{"compound": "Ni15MnAs4", "space_group": "P4/mmm", "method": "r2SCAN + spin-orbit coupling", "spin magnetisation [T]": 0.56}
{"compound": "AlCo9La2", "space_group": "Cmmm", "method": "r2SCAN + spin-orbit coupling", "spin magnetisation [T]": 0.87}
{"compound": "SnMnZnF6", "space_group": "P-31c", "method": "r2SCAN + spin-orbit coupling", "spin magnetisation [T]": 0.45}
{"compound": "VHfTe4", "space_group": "P2/m", "method": "r2SCAN + spin-orbit coupling", "spin magnetisation [T]": 0.09}
{"compound": "Cu2Pt3Rh", "space_group": "P4/mmm", "method": "r2SCAN + spin-orbit coupling", "spin magnetisation [T]": 0.23}
{"compound": "RuNiFeTa", "space_group": "Pmmm", "method": "r2SCAN + spin-orbit coupling", "spin magnetisation [T]": 0.58}
{"compound": "RuFe3Zr2", "space_group": "P63/mmc", "method": "r2SCAN + spin-orbit coupling", "spin magnetisation [T]": 0.78}
{"compound": "Ag2PtPd9", "space_group": "P4/mmm", "method": "r2SCAN + spin-orbit coupling", "spin magnetisation [T]": 0.19}
{"compound": "Ti6Fe5Rh", "space_group": "Cmmm", "method": "r2SCAN + spin-orbit coupling", "spin magnetisation [T]": 0.09}
{"compound": "Fe4VHf3", "space_group": "P4/mmm", "method": "r2SCAN + spin-orbit coupling", "spin magnetisation [T]": 0.23}
{"compound": "Cu4Pt5Co", "space_group": "P4/mmm", "method": "r2SCAN + spin-orbit coupling", "spin magnetisation [T]": 0.25}
{"compound": "GaCo8", "space_group": "I4/mmm", "method": "r2SCAN + spin-orbit coupling", "spin magnetisation [T]": 1.62}